Computed values

| Crystal | Space group | Theory | Remark | Result |
|---|---|---|---|---|
| Y3Ru2Ga4 | C2/m | r2SCAN meta-GGA | - | unit cell volume 360.5 Å³; number of formula units Z 2 |
| TaNbRh6 | P4/mmm | DFT (PBEsol) | - | cell volume 113.7 Å³; number of formula units Z 1 |
| CoNi2Si6 | Immm | PET-OMat-S (machine-learned potential) | - | unit-cell volume (Z = 2) 234.8 Å³; volume per atom 13.04 Å³ |
| Ga3AlNP3 | Amm2 | GFN1-xTB (tight binding) | - | unit cell volume (Z = 2) 318.8 Å³ |
| Ti2BC | Amm2 | DFT (PBEsol) | - | volume of the unit cell (Z = 2) 77.03 Å³; volume per atom 9.629 Å³ |
| As2SiO5 | Cmc2_1 | HSE06 hybrid DFT | doubtful: this method may have relaxed the cell to another structure than the given one | cell volume V (32 atoms) 479.3 Å³ |
| TlVO2F2 | P2_1/m | r²SCAN+rVV10 | - | volume of the unit cell (Z = 2) 183.1 Å³ |
| Mg3Zn3S2Te4 | P3m1 | MACE-MPA-0 (machine-learned potential) | - | volume of the unit cell (12 atoms) 344.1 Å³ |